First-principles data

Q: What does r2SCAN give for rhombohedral Sb2Te3 (R-3m)?
A: The conventional cell volume (hexagonal axes) is 513.0 Å³, the number of formula units Z is 3 and the volume per atom is 34.20 Å³.

Q: What does rev-vdW-DF2 give for CuKCs3Cl5 (P4mm)?
A: The conventional cell volume is 328.2 Å³ and the number of formula units Z is 1.

Q: What does PBEsol give for α-LiFeO2-type InLiO2?
A: The conventional cell volume is 174.5 Å³ and the number of atoms in the cell is 16.

Task: estimate the r²SCAN+U result for W5O19P2 (P21/c).
Answer: conventional cell volume 717.6 Å³ and number of formula units Z 2

Task: estimate the PET-OMAD-S (machine-learned potential) result for W2HgCdO8 (P2).
Answer: conventional cell volume 153.2 Å³ and number of atoms in the cell 12

Q: What does HSE06 give for ZrTe (P4/nmm)?
A: The conventional cell volume (Z = 2) is 101.6 Å³.

Q: What does r²SCAN+D3 give for BaMnO3 (P63mc)?
A: The conventional cell volume (Z = 2) is 134.2 Å³ and the volume per atom is 13.42 Å³.

Task: estimate the r2SCAN result for Y8FeGa2 (C2/m).
Answer: conventional cell volume 579.2 Å³ and number of atoms in the cell 22